[phonons alone in PBEsol, at 300 K] tetragonal Ta2Se [No. 129]: mean free path of electrons at 300 K = 3.7 nm
[phonons alone in r2SCAN, at 300 K] tetragonal Th2Pd [No. 140]: mean free path of electrons at 300 K = 3.2 nm
[phonons alone in PBEsol, at 300 K] D022 TiAl3 [I4/mmm]: mean free path of electrons at 300 K = 15.4 nm
[phonons alone in PBEsol, at 300 K] Ti2Ir2AlB2 [Cmmm]: mean free path of electrons at 300 K = 16.9 nm
[phonons alone in PBEsol, at 300 K] tetragonal YPd2BeSi [No. 107]: mean free path of electrons at 300 K = 6.4 nm
[phonons alone in PBEsol, at 300 K] tetragonal LiPdH [No. 123]: mean free path of electrons at 300 K = 30.1 nm
[phonons alone in PBEsol, at 300 K] tetragonal YRS [No. 139]: mean free path of electrons at 300 K = 16.3 nm
[phonons alone in PBEsol, at 300 K] tetragonal HfCuGe [No. 139]: mean free path of electrons at 300 K = 15.5 nm
[phonons alone in PBEsol, at 300 K] tetragonal Ca2MgCd [No. 123]: mean free path of electrons at 300 K = 10.0 nm
[phonons alone in PBEsol, at 300 K] tetragonal Na2LiTl2 [No. 139]: mean free path of electrons at 300 K = 7.5 nm
[phonons alone in PBEsol, at 300 K] cubic LiMg2Ag [No. 225]: mean free path of electrons at 300 K = 20.8 nm
[phonons alone in PBEsol, at 300 K] orthorhombic LaCoGe2 [No. 63]: mean free path of electrons at 300 K = 5.5 nm
[phonons alone in PBEsol, at 300 K] tetragonal NaRu4O8 [No. 87]: mean free path of electrons at 300 K = 1.7 nm
[phonons alone in PBEsol, at 300 K] trigonal Ba2Pt [No. 164]: mean free path of electrons at 300 K = 16.9 nm
[phonons alone in PBEsol, at 300 K] Zr2BS MAX phase: mean free path of electrons at 300 K = 4.9 nm
[phonons alone in PBEsol, at 300 K] hexagonal LaMgPd [No. 189]: mean free path of electrons at 300 K = 4.0 nm